Simulation summary

Sc3Al2BN6 (C2/m) by HSE06 hybrid DFT -> calculated band gap Eg 1.19 eV
thallium indium sulfide (I-42d) by HSE06 hybrid DFT -> calculated band gap Eg 2.84 eV; vs experimental value: TlInS2 (C2/c): band gap = 2.2 eV (indirect)
Cs3H(SH)2 (C2/m) by r2SCAN meta-GGA -> calculated band gap Eg 3.36 eV
RbNaNb2O6 (Pm) by r2SCAN meta-GGA -> calculated band gap Eg 2.49 eV
SmTaO4 (P2/c) by HSE06 hybrid DFT (remark: 4f levels left out) -> calculated band gap Eg 5.62 eV; vs experimental value: SmTaO4 (monoclinic): optical gap = 3.68 eV (diffuse reflectance)
CdPSe3, two-dimensional crystal, +1% biaxial strain in its plane by HSE06@PBE -> calculated band gap Eg 2.26 eV
CdSO4 (I41/a) by r2SCAN meta-GGA -> calculated band gap Eg 3.61 eV
PbBi2MgTe5 (P3m1) by HSE06 hybrid DFT -> calculated band gap Eg 1.33 eV
BaTlPbH (P3m1) by HSE06 hybrid DFT -> calculated band gap Eg 0.00 eV
SbAsO4 (P2_1/m) by HSE06 hybrid DFT -> calculated band gap Eg 4.71 eV
YNiSb2 (P4/nmm) by r2SCAN+rVV10 -> calculated band gap Eg 0.00 eV
TlMgBr3 (Pnma) by HSEsol -> calculated band gap Eg 4.00 eV